Calculated properties

AlB2-type TaB2, under an applied pressure of 8 GPa by DFT-PBEsol => in-plane ρλ product 5.683 10⁻¹⁶ Ω m², ρ_0λ along c 5.337 10⁻¹⁶ Ω m²
YbNiSi2 (space group Cmcm) by DFT (r2SCAN) => ρ 7.45 g/cm³, decomposition energy (negative if stable) 95 meV atom⁻¹, cohesive energy per atom 4.67 eV per atom, DOS at the Fermi level 0.44 per eV per atom
AgBi2O2Br3 (space group No. 44) by r²SCANh => theoretical electronic band gap 1.02 eV
NaNd2RuO6 (space group No. 14) by DFT (r2SCAN) => largest altermagnetic band splitting 0.12 eV, mean altermagnetic band splitting 0.020 eV, energy of the lowest non-altermagnetic order relative to the lowest altermagnetic order 0.5 meV per magnetic atom